First-principles data

HSE06 predicts that Ga on Zr's site next to Nb on Zr's site in monoclinic ZrO2 [P21/c] has a net spin moment (charge +1) of 1 μB, a net spin moment (charge 0) of 0 μB, a net spin moment (charge -1) of 1 μB and a net spin moment (charge -2) of 2 μB.

HSE06 predicts that Ge-site Sn next to interstitial H (Sn(Ge)–H(i)) in zinc-blende SiGe (ordered arrangement of the alloy atoms) (remark: Sn_Ge–H_i(+1) can rearrange into a lower defect) has a net spin moment (charge +1) of 0 μB.

HSE06 predicts that N-site O next to interstitial H (O(N)–H(i)) in wurtzite AlN has a net spin moment (charge +2) of 0 μB and a net spin moment (charge 0) of 0 μB.

HSE06 predicts that S-site F next to Mo-site Re (F(S)–Re(Mo)) in molybdenite (MoS2) [#194] has a net spin moment (charge +1) of 1 μB, a net spin moment (charge 0) of 0 μB and a net spin moment (charge -1) of 1 μB.